Simulation summary

hexagonal WMoC2 (P-6m2, #187)
functional: DFT-r2SCAN
cell volume V: 41.52 Å³
number of formula units Z: 1

tetragonal Pb4As (I4/mmm, #139)
functional: DFT-PBE
volume of the unit cell (10 atoms): 298.4 Å³
volume per atom: 29.84 Å³

monoclinic Ba2V4Te3O18 (C2/c, #15)
functional: DFT (LDA)
volume of the conventional unit cell (108 atoms): 1516 Å³
volume per atom: 14.04 Å³

YGa2AlAs4 (Pm)
functional: DFT (LDA)
unit cell volume (Z = 1): 197.1 Å³

monoclinic BeZnCd2S2Se2 (Pm, #6)
functional: MS0
unit cell volume: 179.4 Å³
number of formula units Z: 1
volume per atom: 22.42 Å³

monoclinic PdNi3Ge2Si2 (Pm, #6)
functional: DFT-r2SCAN
unit cell volume (8 atoms): 106.6 Å³

orthorhombic Sn2CSi5 (Cmm2, #35)
functional: DFT-r2SCAN
volume of the unit cell (Z = 2): 326.1 Å³

tetragonal K3RuO3 (P42/mnm, #136)
functional: DFT-r2SCAN
unit cell volume (Z = 4): 553.3 Å³

orthorhombic VNO2F6 (Cmmm, #65)
functional: PET-OMAD-S+D3(BJ) (machine-learned potential)
volume of the unit cell (20 atoms): 257.3 Å³

orthorhombic CaAg5Al7 (Imm2, #44)
functional: DFT-r2SCAN
unit cell volume: 460.2 Å³
number of atoms in the cell: 26

monoclinic Ga2SeTe2 (Cc, #9)
functional: DFT-r2SCAN
cell volume: 606.4 Å³
number of atoms in the cell: 20

orthorhombic dialuminum triselenide (Imm2, #44)
functional: PET-MAD-S 1.6 (machine-learned potential)
conventional cell volume: 252.9 Å³
number of formula units Z: 2

tetragonal Th3Si2 (P4/mbm, #127)
functional: DFT-r2SCAN
cell volume V (Z = 2): 257.2 Å³
volume per atom: 25.72 Å³

tetragonal sodium lanthanum titanate (I-42m, #121)
functional: MS2
unit cell volume: 230.4 Å³
number of formula units Z: 2

hexagonal PdIn3 (P63/mmc, #194)
functional: SevenNet-0 (machine-learned potential)
remark: doubtful: it relaxed to a cell whose proportions differ from the given one's by over 8%
conventional cell volume: 203.9 Å³
number of atoms in the cell: 8
volume per atom: 25.48 Å³

hexagonal TiPd3SiGe (P-6m2, #187)
functional: DFT-PBEsol
cell volume V (6 atoms): 87.11 Å³

hexagonal Zn2W3O8 (P63mc, #186)
functional: DFT-HSE06
cell volume (26 atoms): 288.6 Å³

tetragonal BeAgAuGeO4 (I-4, #82)
functional: vdW-DF3-opt2
cell volume V (Z = 2): 192.0 Å³
volume per atom: 12.00 Å³

monoclinic In2Ga3AlAs6 (Cm, #8)
functional: DFT (LDA)
unit cell volume (Z = 2): 573.4 Å³

tetragonal Li3BiO4 (I4/mmm, #139)
functional: SevenNet-0 (machine-learned potential)
unit cell volume: 167.9 Å³
number of atoms in the cell: 16
volume per atom: 10.49 Å³

Y3ScGeBiSe2 (Pm)
functional: DFT-r2SCAN
unit cell volume (8 atoms): 204.2 Å³

rhombohedral MnMgC2O6 (R-3, #148)
functional: DFT-r2SCAN
cell volume (hexagonal axes): 292.2 Å³
number of atoms in the cell: 30

monoclinic Pd3AgHg3 (C2/m, #12)
functional: DFT-PBEsol
volume of the unit cell (Z = 4): 478.2 Å³

tetragonal Ba2Al7Ge (P-4m2, #115)
functional: OFR2
volume of the conventional unit cell: 231.3 Å³
number of formula units Z: 1

CsSc(SeO3)2 (Pnma)
functional: DFT-r2SCAN
unit cell volume: 696.4 Å³
number of atoms in the cell: 40
volume per atom: 17.41 Å³

rhombohedral Au2PtZn4 (R-3m, #166)
functional: r2SCAN+SOC
volume of the conventional unit cell (hexagonal axes, 21 atoms): 338.3 Å³
volume per atom: 16.11 Å³

tetragonal SnSiGe2 (P-4m2, #115)
functional: DFT-PBE
unit cell volume: 103.4 Å³
number of formula units Z: 1

tetragonal ZrTa2Tl (P4/nmm, #129)
functional: DFT-r2SCAN
unit cell volume: 171.9 Å³
number of atoms in the cell: 8

hexagonal ordered Ta0.5Nb0.5C (P-6m2, #187)
functional: DFT-r2SCAN
unit cell volume (12 atoms): 157.4 Å³

tetragonal ScLi2 (I4/mmm, #139)
functional: PET-OMat-S (machine-learned potential)
volume of the unit cell: 121.8 Å³
number of formula units Z: 2

tetragonal K2LaCuNbO7 (I4mm, #107)
functional: DFT-r2SCAN
volume of the unit cell (Z = 2): 330.2 Å³

monoclinic InSbCl6 (C2/m, #12)
functional: DFT-r2SCAN
volume of the conventional unit cell: 470.2 Å³
number of formula units Z: 2